DFT results

Ta5TiWCo5 (space group Cm); DFT-PBEsol (remark: not the ground state); unit cell volume: 342.5 Å³; number of formula units Z: 2
zinc-blende ZnSe (space group F-43m); vdW-DF2; unit cell volume (8 atoms): 207.2 Å³
monoclinic TiNb2CN2 (space group Cm); SevenNet-l3i5 (machine-learned potential); unit cell volume (12 atoms): 133.2 Å³; volume per atom: 11.10 Å³
tetragonal TiW2Al2 (space group P4/mbm); SCAN; unit cell volume (Z = 2): 151.5 Å³
cubic BiAlO3; DFT (r2SCAN); unit cell volume: 53.03 Å³; number of formula units Z: 1
monoclinic Lu2GaAlO6 (space group P21/c); DFT (r2SCAN); unit cell volume: 205.8 Å³; number of atoms in the cell: 20
tetragonal KCuInGaTe4 (space group I-4); hybrid DFT (HSE06) (remark: doubtful: it relaxed to a cell whose proportions differ from the given one's by over 8%); unit cell volume (Z = 2): 552.4 Å³
orthorhombic RaPbSi2O6 (space group Cmcm); DFT (r2SCAN); unit cell volume (40 atoms): 647.6 Å³
Rb2K2CdP2 (space group R-3m); r2SCAN+rVV10; unit cell volume (hexagonal axes, Z = 3): 789.0 Å³; volume per atom: 37.57 Å³
αII-vanadyl phosphate; r2SCAN+rVV10; unit cell volume: 157.6 Å³; number of formula units Z: 2
triclinic ZrTa3Pt2Ge4 (space group P-1); DFT-PBEsol; unit cell volume: 330.8 Å³; number of formula units Z: 2; volume per atom: 16.54 Å³
monoclinic LiAg2VS3Se (space group Cm); vdW-DF3-opt2; unit cell volume (16 atoms): 412.6 Å³; volume per atom: 25.79 Å³